PBEsol gives CsAlSe₂ (cesium aluminum selenide) (C2/c, No. 15) a unit cell volume of 531.3 Å³ and a number of atoms in the cell of 16.

PET-OMat-S (machine-learned potential) predicts that Au3Cl2Br (Immm) has a unit cell volume (12 atoms) of 334.0 Å³ and a volume per atom of 27.83 Å³.

PW91 predicts that In3GaAsSb3 (Pmm2) has a unit cell volume (8 atoms) of 268.1 Å³.

r²SCAN predicts that NaAu4In2 (I4/mmm) has a unit cell volume (Z = 2) of 285.9 Å³.